Simulation summary

r2SCAN meta-GGA predicts that Ni2Cr (I4/mmm) has a site moments (Ni) of 0.32 μB.
r2SCAN+rVV10 gives BaGeS2 (Pmc21) an electron density of states mass of 0.53 m_e, an effective density of conduction states at 300 K of 9.6e+18 per cm³, a distance to the next conduction band of 0.38 eV, a hole mass of 0.70 m_e, a hole density of states mass of 1.3 m_e and an effective density of valence states at 300 K of 3.8e+19 per cm³.
r2SCAN+D3(BJ) predicts that ScNaH4 (Cmcm) has a lowest optical phonon at the zone centre (negative if imaginary) of -423.9 cm⁻¹, a mean electronic relative permittivity of 4.448 and a long-wavelength refractive index (mean over directions) of 2.109.
r2SCAN+rVV10 predicts that C16H14N4O3S (P-1) has a field gradient Vzz (S) of -23.9 ×10²¹ V/m², a field gradient's asymmetry (S) of 0.74, a quadrupole coupling size (S) of 40.2 MHz and a highest NQR line (S) of 21.8 MHz.
r2SCAN meta-GGA predicts that Au3La2Sr (Cmmm) has a nearest neighbours (La–Au) of 3.17 Å and a nearest neighbours (Sr–Au) of 3.26 Å.
r2SCAN+U predicts that V2O2(AsO4) (P212121) has a mean Bader basin volume (V) of 7.5 Å³, a mean Bader basin volume (As) of 7.5 Å³ and a mean Bader basin volume (O) of 12.8 Å³.
r2SCAN with HSE06 band edges predicts that a cadmium vacancy defect in GaCdPS (R3m) (remark: further charges may be stable) has an emission width at 300 K (electron capture at charge -1) of 0.41 eV.
r2SCAN+rVV10 predicts that GaNaK2P2 (Ibam) (at 300 kelvin) has a median speed (heat carriers along the best direction) of 1.9 km/s and a median lifetime (heat carriers along the best direction) of 7.2 ps.